Simulation summary

formula	symmetry	functional	calculated band gap with spin-orbit coupling [eV]	experimental value
tiemannite (HgSe)	-	HSE06	0.00	band gap = 0.0 eV (zero-gap material)
triclinic Ge16 S48 Si15 Zr1	P1	r2SCAN+rVV10	2.02	-
La2Ir4CuGe3	P-4m2	r2SCAN	0.00	-
MgPdSn	P-62m	r2SCAN	0.00	-